{"compound": "PbGeCS", "space_group": "R3m", "method": "LDA", "unit cell volume (hexagonal axes) [Å³]": 219.3, "number of formula units Z": 3}
{"compound": "hexacelsian (BaAl₂Si₂O₈)", "space_group": "P3̄, #147", "method": "r2SCAN", "unit cell volume [Å³]": 190.2, "number of formula units Z": 1}
{"compound": "Hf₂Co₃Si₄", "space_group": "Pbcn, #60", "method": "r2SCAN", "unit cell volume [Å³]": 468.0, "number of formula units Z": 4, "volume per atom [Å³]": 13.00}
{"compound": "NpZrN₂", "space_group": "R3̄m, #166", "method": "r2SCAN", "unit cell volume (hexagonal axes, Z = 3) [Å³]": 161.5, "volume per atom [Å³]": 13.46}
{"compound": "V2MoWS8", "space_group": "Pmm2", "method": "r2SCAN+D3(BJ)", "unit cell volume [Å³]": 210.0, "number of formula units Z": 1, "volume per atom [Å³]": 17.50}
{"compound": "SrNbSe₃", "space_group": "Pm3̄m, #221", "method": "BLYP", "unit cell volume (Z = 1) [Å³]": 140.0}
{"compound": "Mg₂Hg₅STe₆", "space_group": "Cm, #8", "method": "r2SCAN", "remark": "doubtful: two programs disagree under PBEsol", "unit cell volume (Z = 2) [Å³]": 936.0}
{"compound": "L12 PtFe₃", "method": "rVV10", "unit cell volume [Å³]": 53.16, "number of formula units Z": 1, "volume per atom [Å³]": 13.29}
{"compound": "GaAl₃N₄", "space_group": "P3m1, #156", "method": "vdW-DF-cx", "unit cell volume [Å³]": 87.05, "number of formula units Z": 1}
{"compound": "Ta3Zr2CN4", "space_group": "P3m1", "method": "r2SCAN+SOC", "unit cell volume [Å³]": 114.8, "number of atoms in the cell": 10}
{"compound": "V₆ReFe₃", "space_group": "R3̄m, #166", "method": "r2SCAN", "unit cell volume (hexagonal axes) [Å³]": 383.7, "number of formula units Z": 3, "volume per atom [Å³]": 12.79}
{"compound": "YSc₅AlN₇", "space_group": "R3m, #160", "method": "HSE06", "unit cell volume (hexagonal axes, Z = 3) [Å³]": 474.9, "volume per atom [Å³]": 11.31}
{"compound": "SrZn₄Cu", "space_group": "Cmmm, #65", "method": "PET-OMAD-S (machine-learned potential)", "unit cell volume (12 atoms) [Å³]": 206.9}
{"compound": "Cs₂InBr₅", "space_group": "I4mm, #107", "method": "PET-OMat-S+D3(BJ) (machine-learned potential)", "unit cell volume (Z = 2) [Å³]": 662.7}
{"compound": "WCo3GeSi3", "space_group": "R3", "method": "PBEsol", "unit cell volume (hexagonal axes) [Å³]": 290.0, "number of atoms in the cell": 24, "volume per atom [Å³]": 12.08}
{"compound": "CdTeMoO₆", "space_group": "P4̄2₁m, #113", "method": "rev-vdW-DF2", "unit cell volume (18 atoms) [Å³]": 254.5}